Calculated properties

crystal  symmetry  system  method  result
InSn  Cmmm  -  r2SCAN meta-GGA  V$_{zz}$(In) 6.73 ×10²¹ V/m²; EFG asymmetry parameter η at the In site 0.02; magnitude of the In quadrupole coupling constant 126 MHz; highest ν$_{NQR}$(In) 20.9 MHz; V$_{zz}$(Sn) 5.51 ×10²¹ V/m²; EFG asymmetry parameter η at the Sn site 0.27
tetragonal Ba$_2$Pt$_4$CuIn$_3$  #115  -  r2SCAN meta-GGA  minimum Pt–Cu interatomic distance 2.69 Å; minimum Pt–In interatomic distance 2.69 Å; minimum Ba–Cu interatomic distance 3.55 Å
rhombohedral ordered InTe$_{0.5}$S$_{0.5}$  #160  freestanding sheet, 2L  rVV10  theoretical min. direct gap 0.316 eV
rhombohedral Na$_2$PbMnBr$_6$  #146  -  r2SCAN+U+rVV10  average net Bader charge per Na atom 0.87 e; average net Bader charge per Pb atom 1.21 e; average net Bader charge per Mn atom 1.37 e; average net Bader charge per Br atom -0.72 e